Computed values

Calculations on LaTeF (P-6m2) with DFT (PBEsol) yield a lowest optical phonon at the zone centre (negative if imaginary) of 113.9 cm⁻¹, a mean linear thermal expansion coefficient at 300 K of 12.93 10⁻⁶/K, a thermal expansion coefficient across the c axis at 300 K of 13.20 10⁻⁶/K, a thermal expansion coefficient along the c axis at 300 K of 12.40 10⁻⁶/K, a mean Grüneisen parameter at 300 K of 1.752 and a heat capacity at constant pressure at 300 K of 72.36 J/(mol K).
With PET-OMAD-S (machine-learned potential), we obtain for orthorhombic Ni1 Si1 Zr1 (Pnma, #62) a lowest optical phonon at the zone centre (negative if imaginary) of 125.3 cm⁻¹, a mean linear thermal expansion coefficient at 300 K of 8.544 10⁻⁶/K, a mean Grüneisen parameter at 300 K of 1.625, a heat capacity at constant pressure at 300 K of 67.44 J/(mol K) and an entropy at 298.15 K of 76.74 J/(mol K).
Calculations on monoclinic Al1 As2 Ga2 P1 (Cm, #8) with r2SCAN meta-GGA yield a lowest optical phonon at the zone centre (negative if imaginary) of 91.11 cm⁻¹, a mean linear thermal expansion coefficient at 300 K of 4.895 10⁻⁶/K, a mean Grüneisen parameter at 300 K of 0.686, a heat capacity at constant pressure at 300 K of 134.04 J/(mol K) and an entropy at 298.15 K of 170.28 J/(mol K).
Calculations on monoclinic Ga1 Nb1 O4 (C2/m, #12) with DFT (PBEsol) yield a lowest optical phonon at the zone centre (negative if imaginary) of 106.8 cm⁻¹, a mean linear thermal expansion coefficient at 300 K of 3.529 10⁻⁶/K, a mean Grüneisen parameter at 300 K of 0.766, a heat capacity at constant pressure at 300 K of 112.74 J/(mol K) and an entropy at 298.15 K of 109.62 J/(mol K).